- BaO2Sn (P21/c, no. 14), holes: HSE06 with spin–orbit coupling thermopower at 600 K for a doping level of 1e+18 cm⁻³ 620 μV/K, thermopower at 600 K for a doping level of 1e+19 cm⁻³ 422 μV/K, thermopower at 600 K for a doping level of 1e+20 cm⁻³ 229 μV/K, thermopower at 600 K for a doping level of 1e+21 cm⁻³ 74 μV/K
- Ca3O8Ta2 (C2/c, no. 15), holes: r²SCAN with spin–orbit coupling thermopower at 600 K for a doping level of 1e+18 cm⁻³ 760 μV/K, thermopower at 600 K for a doping level of 1e+19 cm⁻³ 561 μV/K, thermopower at 600 K for a doping level of 1e+20 cm⁻³ 362 μV/K, thermopower at 600 K for a doping level of 1e+21 cm⁻³ 154 μV/K
- Ba4KOSb3 (I4/mcm, no. 140), holes: HSE06 with spin–orbit coupling thermopower at 600 K for a doping level of 1e+18 cm⁻³ 731 μV/K, thermopower at 600 K for a doping level of 1e+19 cm⁻³ 533 μV/K, thermopower at 600 K for a doping level of 1e+20 cm⁻³ 334 μV/K, thermopower at 600 K for a doping level of 1e+21 cm⁻³ 128 μV/K
- gold(I) bromide (AuBr) (P42/ncm, no. 138), holes: HSE06 with spin–orbit coupling thermopower at 600 K for a doping level of 1e+18 cm⁻³ 694 μV/K, thermopower at 600 K for a doping level of 1e+19 cm⁻³ 496 μV/K, thermopower at 600 K for a doping level of 1e+20 cm⁻³ 298 μV/K, thermopower at 600 K for a doping level of 1e+21 cm⁻³ 111 μV/K